Pd2B [Pnnm] | r²SCAN | M_tot: 0.00 μB per formula unit
Fe8Co2InSn [I4/mmm] | HSE (remark: doubtful: it relaxed to a cell whose proportions differ from the given one's by over 8%; another spin order may be lower) | M_tot: 27.83 μB per formula unit
CoNiCl6 [R-3m] | BEEF-vdW (remark: another spin order may be lower) | M_tot: 1.00 μB per formula unit
NbRu6Ga5 [Cmmm] | r²SCAN | M_tot: 0.00 μB per formula unit
UNpIr6 [P4/mmm] | r²SCAN | M_tot: 0.00 μB per formula unit
MnS6F2 [C2/m] | HSE (remark: other calculations of this phase find no net moment) | M_tot: 5.00 μB per formula unit
CrP2O7 [P2_1] | r²SCAN | M_tot: 2.0 μB per formula unit
W4Fe [I4/m] | r2SCAN+SOC (remark: another spin order may be lower) | M_tot: 2.41 μB per formula unit
Mg3Y16Ni4Al [R3m] | GGA-PBE | M_tot: 0.00 μB per formula unit
3R-ZrCl2 | r²SCAN | M_tot: 0.00 μB per formula unit
KHf2SbS6 [P-31m] | r2SCAN+rVV10 | M_tot: 0.00 μB per formula unit
CuPt-ordered In2SbAs | r2SCAN+rVV10 | M_tot: 0.00 μB per formula unit
NbCo2Ge [Fm-3m] | r²SCAN | M_tot: 2.98 μB per formula unit
VReO6 [P1] | r²SCAN | M_tot: 0.00 μB per formula unit
Sc2Mn2SiGe [Pmn2_1] | HSE (remark: not the ground state) | M_tot: 7.76 μB per formula unit
Fe3NiAs8 [P2/m] | GGA-PBE (remark: other calculations of this phase find no net moment) | M_tot: 0.91 μB per formula unit
Hf3Co6Al2 [Im-3m] | r²SCAN | M_tot: 4.56 μB per formula unit
TiSnF6 [P-1] | r2SCAN+rVV10 | M_tot: 0.00 μB per formula unit
InSb5 [P-3m1] | r2SCAN+rVV10 | M_tot: 0.00 μB per formula unit
Mg8Cd7SnO16 [P-1] | r2SCANh | M_tot: 0.00 μB per formula unit
V2Be3B [P63/mmc] | r²SCAN | M_tot: 0.00 μB per formula unit
Hf2Ta6C6N3 [C2/m] | r²SCAN | M_tot: 0.00 μB per formula unit
LiBa4CuO4(CO3)2 [I-42m] | HSE | M_tot: 0.00 μB per formula unit
Cu2ZnO2 [P1] | r²SCAN | M_tot: 0.00 μB per formula unit
La2PbBi [I4_1/amd] | r2SCAN+rVV10 | M_tot: 0.00 μB per formula unit
Ta2NbAl3B12 [P6/mmm] | r²SCAN | M_tot: 0.00 μB per formula unit
Rb2AuAlC6 [Pmm2] | r²SCAN | M_tot: 0.00 μB per formula unit
EuY2Pt3Ge3 [Imm2] | PBE+U (remark: another spin order may be lower) | M_tot: 7.0 μB per formula unit
CuAl4As3S2 [I-4m2] | r2SCAN+rVV10 | M_tot: 0.00 μB per formula unit
VSn2 [P6_222] | GGA-PBEsol | M_tot: 0.43 μB per formula unit
LiVO2F2 [P2_1] | r2SCAN+U | M_tot: 0.00 μB per formula unit
HgCdAsCl [Pmma] | r2SCAN+rVV10 | M_tot: 0.00 μB per formula unit